[BO2(OH)](HNO3)15(XeF2)16 (Cm) by r2SCAN+D4 -> unit-cell volume 3725 Å³, number of formula units Z 2, volume per atom 14.55 Å³
α-AlAsO4 by r2SCAN -> unit-cell volume (Z = 3) 247.9 Å³
Ca5Cu6PbP6 (P-31m) by r2SCAN -> unit-cell volume 335.9 Å³, number of formula units Z 1, volume per atom 18.66 Å³
Gd2FeGa8 (P4/mmm) by PBE+U -> unit-cell volume (11 atoms) 204.9 Å³
InBAsSb (Pm) by PBE -> unit-cell volume 187.2 Å³, number of atoms in the cell 8
Ba2AlAgO4 (P4/mmm) by PBEsol -> unit-cell volume (8 atoms) 122.9 Å³
YAgSn (P63mc) by PET-MAD-S 1.6 (machine-learned potential) -> unit-cell volume (Z = 2) 142.4 Å³
Zr3In2Al (P4/mmm) by PET-OMat-S (machine-learned potential) -> unit-cell volume (6 atoms) 127.5 Å³
Rh2CuSn (I4/mmm) by r2SCAN -> unit-cell volume 116.5 Å³, number of atoms in the cell 8, volume per atom 14.56 Å³
HfTa2 (Fd-3m) by PBEsol -> unit-cell volume (24 atoms) 464.7 Å³
SrZnPoO (P63mc) by r2SCAN -> unit-cell volume (Z = 2) 197.5 Å³
MgSO4 (I41/amd) by r2SCAN -> unit-cell volume 244.3 Å³, number of formula units Z 4
BiS2 (C2/m) by PBEsol -> unit-cell volume (24 atoms) 556.0 Å³
Ca3Ti2O7 (Pbcn) by r2SCAN -> unit-cell volume 573.1 Å³, number of atoms in the cell 48
CsNaCo4As4 (Amm2) by r2SCAN -> unit-cell volume (20 atoms) 393.4 Å³
TaSbO5 (I4mm) by MACE-MPA-0 (machine-learned potential) -> unit-cell volume 265.6 Å³, number of formula units Z 2
Nb4CN3 (Cmmm) by r2SCAN -> unit-cell volume (16 atoms) 174.6 Å³
K2AgCoF6 (Fm-3m) by MACE-MPA-0 (machine-learned potential) -> unit-cell volume (Z = 4) 651.1 Å³, volume per atom 16.28 Å³
Co4Al3Si (R3) by PBEsol (remark: doubtful) -> unit-cell volume (hexagonal axes) 273.9 Å³, number of formula units Z 3
BaAs2 (Pc) by PBE -> unit-cell volume (Z = 6) 545.2 Å³
face-centered cubic Rh by PBEsol -> unit-cell volume (4 atoms) 54.13 Å³, volume per atom 13.53 Å³
H4MgO2BrCl (Cm) by PBE -> unit-cell volume (Z = 2) 266.1 Å³, volume per atom 14.78 Å³
Nb2GeSTe (P3m1) by rev-vdW-DF2 -> unit-cell volume (5 atoms) 107.6 Å³, volume per atom 21.51 Å³
Ag2P2O7 (C2/m) by r2SCAN -> unit-cell volume (22 atoms) 277.5 Å³